Simulation summary

With r2SCAN, we obtain for Chevrel-phase Mo3S4 an energy above the hull (EAH) of 51 meV atom⁻¹, a cohesive energy of 4.89 eV/atom, a DOS at EF of 0.58 per eV per atom, an unenhanced Sommerfeld coefficient γ of 9.52 mJ/(mol K²) and a mass density of 5.11 g/cm^3. As measured, it has a Sommerfeld coefficient of 28 mJ/(mol K²) for Mo6S8 (Chevrel, heat capacity) and a density of 5.2 g/cm³ (X-ray density from lattice parameters).
With r2SCAN, we obtain for monoclinic Zr8Co2Ru (space group C2/m) an energy above the hull (EAH) of 73 meV atom⁻¹, a cohesive energy of 5.74 eV/atom, a DOS at EF of 0.73 per eV per atom, an unenhanced Sommerfeld coefficient γ of 18.9 mJ/(mol K²) and a mass density of 7.25 g/cm^3.
With r2SCAN, we obtain for monoclinic Pt4CuSn (space group C2/m) an energy above the hull (EAH) of 90 meV atom⁻¹, a cohesive energy of 5.21 eV/atom, a DOS at EF of 0.41 per eV per atom, an unenhanced Sommerfeld coefficient γ of 5.88 mJ/(mol K²), a mass density of 17.1 g/cm^3 and a ΔHf (incl. SOC) of -0.201 eV/atom.
Calculations on triclinic CoTa2Se6 (space group P-1) with r2SCAN+rVV10 yield an energy above the hull (EAH) of 58 meV atom⁻¹, a cohesive energy of 4.91 eV/atom, a DOS at EF of 0.18 per eV per atom, an unenhanced Sommerfeld coefficient γ of 3.78 mJ/(mol K²), a mass density of 7.52 g/cm^3 and a ΔHf (incl. SOC) of -0.699 eV/atom.
With r2SCAN, we obtain for orthorhombic V2CoIr5 (space group Pbam) an energy above the hull (EAH) of 34 meV atom⁻¹, a cohesive energy of 6.67 eV/atom, a DOS at EF of 0.41 per eV per atom, an unenhanced Sommerfeld coefficient γ of 7.68 mJ/(mol K²), a mass density of 17.39 g/cm^3 and a ΔHf (incl. SOC) of -0.458 eV/atom.
Calculations on tetragonal Sr2MgAg3Ge4 (space group P-4m2) with r2SCAN yield an energy above the hull (EAH) of 81 meV atom⁻¹, a cohesive energy of 3.28 eV/atom, a DOS at EF of 0.37 per eV per atom, an unenhanced Sommerfeld coefficient γ of 8.8 mJ/(mol K²) and a mass density of 6.12 g/cm^3.
Calculations on orthorhombic NpPu2N3 (space group Immm) with r2SCAN yield an energy above the hull (EAH) of 6 meV atom⁻¹, a cohesive energy of 5.78 eV/atom, a DOS at EF of 0.71 per eV per atom, an unenhanced Sommerfeld coefficient γ of 10.02 mJ/(mol K²), a mass density of 13.97 g/cm^3 and a ΔHf (incl. SOC) of -1.568 eV/atom.
Calculations on orthorhombic SrMg4Cu (space group Pmma) with r2SCAN yield an energy above the hull (EAH) of 24 meV atom⁻¹, a cohesive energy of 2.17 eV/atom, a DOS at EF of 0.48 per eV per atom, an unenhanced Sommerfeld coefficient γ of 6.78 mJ/(mol K²) and a mass density of 2.79 g/cm^3.
Calculations on Ag4Au3Ga2 (space group C2/m) with r2SCAN yield an energy above the hull (EAH) of 56 meV atom⁻¹, a cohesive energy of 3.12 eV/atom, a DOS at EF of 0.25 per eV per atom, an unenhanced Sommerfeld coefficient γ of 5.31 mJ/(mol K²), a mass density of 12.6 g/cm^3 and a ΔHf (incl. SOC) of -0.071 eV/atom.
Calculations on monoclinic MnAlTe4 (space group P2/m) with r2SCAN+rVV10 yield an energy above the hull (EAH) of 82 meV atom⁻¹, a cohesive energy of 3.22 eV/atom, a DOS at EF of 0.41 per eV per atom, an unenhanced Sommerfeld coefficient γ of 5.88 mJ/(mol K²), a mass density of 6.00 g/cm^3 and a ΔHf (incl. SOC) of -0.351 eV/atom.
With r2SCAN, we obtain for tetragonal Fe3B (space group P42/n) an energy above the hull (EAH) of 18 meV atom⁻¹, a cohesive energy of 5.21 eV/atom, a DOS at EF of 0.41 per eV per atom, an unenhanced Sommerfeld coefficient γ of 3.92 mJ/(mol K²) and a mass density of 7.50 g/cm^3. When Fe3B (tetragonal, I-4) is measured, the density is 7.3 g/cm³.
Calculations on monoclinic Sc3GeTe2 (space group C2/c) with r2SCAN yield an energy above the hull (EAH) of 18 meV atom⁻¹, a cohesive energy of 4.66 eV/atom, a DOS at EF of 0.40 per eV per atom, an unenhanced Sommerfeld coefficient γ of 5.64 mJ/(mol K²), a mass density of 5.33 g/cm^3 and a ΔHf (incl. SOC) of -1.238 eV/atom.
With r2SCAN+U, we obtain for SrYMn2O6 (space group Pmn21) an energy above the hull (EAH) of 22 meV atom⁻¹, a DOS at EF of 0.14 per eV per atom, an unenhanced Sommerfeld coefficient γ of 3.2 mJ/(mol K²) and a mass density of 5.68 g/cm^3.
Calculations on Hf3AuGa3 (space group C2/m) with r2SCAN yield an energy above the hull (EAH) of 36 meV atom⁻¹, a cohesive energy of 4.99 eV/atom, a DOS at EF of 0.60 per eV per atom, an unenhanced Sommerfeld coefficient γ of 9.87 mJ/(mol K²), a mass density of 12.21 g/cm^3 and a ΔHf (incl. SOC) of -0.569 eV/atom.
Calculations on tetragonal ScPt9Al2 (space group P4/mmm) with r2SCAN yield an energy above the hull (EAH) of 9 meV atom⁻¹, a cohesive energy of 6.05 eV/atom, a DOS at EF of 0.63 per eV per atom, an unenhanced Sommerfeld coefficient γ of 17.9 mJ/(mol K²), a mass density of 17.05 g/cm^3 and a ΔHf (incl. SOC) of -0.827 eV/atom.
Calculations on Zr2Ni3Rh3 (space group Pmmm) with r2SCAN yield an energy above the hull (EAH) of 0.0 meV atom⁻¹, a cohesive energy of 5.81 eV/atom, a DOS at EF of 0.44 per eV per atom, an unenhanced Sommerfeld coefficient γ of 8.32 mJ/(mol K²) and a mass density of 9.80 g/cm^3.